Compound & Space group & Method & States at the Fermi level [per eV per atom] \\
\hline
ScNiRhGa & F-43m & r2SCAN & 0.63 \\
Ac2Rh & R-3m & r²SCAN+rVV10 & 0.77 \\
GeBSe4 & I41/a & r²SCAN+rVV10 & 0.39 \\
BaNiRuP2 & I-4m2 & r2SCAN & 0.62 \\
SrLa5In6 & Immm & r2SCAN & 0.59 \\
K6ZnBi5 & Pmmn & r²SCAN+rVV10 & 0.21 \\
CaYMg2 & P4/mmm & r2SCAN & 0.61 \\
YWFe11 & Imm2 & r2SCAN & 0.61 \\
CaAuZn & Imm2 & r2SCAN & 0.50 \\
Er2Al3Ge4 & Cmce & r2SCAN & 0.23 \\
Ti3Mn3SiAs2 & P-62m & r2SCAN & 0.46 \\
Ba2CaB18 & P4/mmm & r2SCAN & 0.012 \\